1. WTa in Imma, (001) surface plane, outermost layer Ta, subsurface W: DFT-r2SCAN outward shift δz of outer Ta atoms with respect to mid-slab -0.04 Å
2. AgRu3Ti4 in Pmmm: DFT-PBEsol mean density of states in a window of roughly ±0.2 eV centred on E_F 0.688 states/eV per atom, G_VRH 48.39 GPa, isotropic Young's modulus in the Voigt–Reuss–Hill (VRH) scheme 134.4 GPa, ν (Hill average) 0.389, polycrystalline longitudinal sound velocity 5.592 km/s, polycrystalline transverse sound velocity 2.385 km/s